1. monoclinic TaTiV2O8 (Cm, #8): GGA-PBEsol unit cell volume 287.4 Å³, number of atoms in the cell 24, volume per atom 11.98 Å³
2. rhombohedral RuAuF6 (R-3, #148): SOGGA (remark: not the ground state) unit cell volume (hexagonal axes, Z = 3) 344.0 Å³, volume per atom 14.33 Å³
3. orthorhombic Ga5As3Te3 (Pmm2, #25): r²SCAN unit cell volume 292.3 Å³, number of atoms in the cell 11
4. trigonal EuZn2P2 (P-3m1, #164): rVV10 unit cell volume 100.6 Å³, number of atoms in the cell 5
5. LiZnH3 (R-3c): vdW-DF2 unit cell volume (hexagonal axes, Z = 6) 318.9 Å³, volume per atom 10.63 Å³
6. monoclinic Li2CrMn3As3 (C2/c, #15): r²SCAN unit cell volume 648.0 Å³, number of formula units Z 4
7. triclinic K2In2IBr5 (P1, #1): HSE unit cell volume 388.5 Å³, number of atoms in the cell 10
8. tetragonal Ba2NbO4 (P4/mmm, #123): r²SCAN unit cell volume (14 atoms) 225.4 Å³, volume per atom 16.10 Å³
9. tetragonal LiCaO (P4/nmm, #129): r²SCAN unit cell volume (6 atoms) 92.52 Å³
10. Ba3Cr4(AsP3O12)(PO4)5 (P1): r2SCAN+U unit cell volume 631.7 Å³, number of atoms in the cell 48
11. rhombohedral Sr2BN2Br (R-3m, #166): GGA-PBEsol unit cell volume (hexagonal axes) 382.1 Å³, number of atoms in the cell 18
12. triclinic Mg9Ir2Te59O130 (P1, #1): r²SCAN unit cell volume 2868 Å³, number of atoms in the cell 200
13. cubic MnN (F-43m, #216): r²SCAN unit cell volume 87.76 Å³, number of atoms in the cell 8
14. PbSnO2 (P4mm): rev-vdW-DF2 unit cell volume (Z = 1) 75.90 Å³, volume per atom 18.98 Å³
15. GeO2 (P2/m): HSE unit cell volume (Z = 6) 175.3 Å³
16. orthorhombic Mn4O3F4 (Fdd2, #43): r2SCAN+U unit cell volume 1028 Å³, number of formula units Z 8, volume per atom 11.68 Å³
17. monoclinic Ru7Ga3 (C2/m, #12): MACE-MPA-0 (machine-learned potential) unit cell volume 282.7 Å³, number of formula units Z 2, volume per atom 14.13 Å³
18. hexagonal Al2InGaO6 (P-6m2, #187): GGA-PBEsol unit cell volume 108.6 Å³, number of formula units Z 1
19. rhombohedral VSb3Te8 (R-3m, #166): r2SCAN+D3(BJ) unit cell volume (hexagonal axes) 1125 Å³, number of formula units Z 3
20. orthorhombic LaLuO3: MACE-MPA-0 (machine-learned potential) unit cell volume 292.5 Å³, number of atoms in the cell 20
21. cubic Co2P (Fm-3m, #225): GGA-PBE unit cell volume (Z = 4) 137.0 Å³
22. monoclinic ordered CdS0.75Te0.25 (Cm, #8): Stillinger-Weber (force field) unit cell volume 430.9 Å³, number of atoms in the cell 16
23. monoclinic ordered Ga2Te0.5Se2.5 (C2, #5): r²SCAN unit cell volume 452.9 Å³, number of atoms in the cell 20
24. rhombohedral WMoN (R3m, #160): r²SCAN unit cell volume (hexagonal axes) 108.1 Å³, number of formula units Z 3